Calculated properties

Fe3IrAl4 (P4/mmm) / PBEsol+DMFT / electronic heat capacity coefficient γ 38.952 mJ/(mol K²)